Calculated properties

Crystal; Symmetry; Functional; Remark; Result
ZrCoC; P-62m; DFT (LDA); -; total spin moment 0.49 μB/formula unit
Mg4Ti5OsO16; P1; DFT-r2SCAN; -; magnetic moment 0.00 μB per formula unit
trinickel boride; Pnma; DFT-r2SCAN; -; total spin moment 0.00 μB/formula unit
As2Ca2Mg2Se2Te3Zn4; R3m; r2SCAN+rVV10; -; total magnetic moment 0.00 μB/formula unit
O5VW; Pmm2; DFT-PBE; another spin order may be lower; magnetic moment per formula unit 0.62 μB
CuGa2O2(PO4); C2/m; DFT-HSE06; -; total magnetic moment per formula unit 0.00 μB
Co2Sb2VY; Pmn21; DFT-r2SCAN; -; total spin moment 0.00 μB/formula unit
Al2MnSi; P63/mmc; DFT-r2SCAN; -; net moment 0.00 μB per formula unit
Tl2AgCuTe4; I-4; DFT-r2SCAN; -; magnetic moment per formula unit 0.00 μB
LiUTa2N4; P2/m; DFT-r2SCAN; -; total magnetic moment 0.00 μB/formula unit
Fe3Hf2Mn; P63/mmc; DFT-r2SCAN; -; total spin moment 7.18 μB/formula unit
SrMn2P2; P-3m1; DFT-PBEsol; other calculations of this phase find no net moment; net moment 3.50 μB per formula unit
K2HfSe3; R-3; r2SCAN+rVV10; -; net moment 0.00 μB per formula unit
Co3N4W; I-42m; DFT-r2SCAN; -; net magnetic moment 0.00 μB/formula unit
Mn5SSe3Te; R3m; DFT (LDA); not the ground state; net magnetic moment per formula unit 24.77 μB
Br3Cl11Cs2W6; P31c; DFT-r2SCAN; -; magnetic moment 0.00 μB/formula unit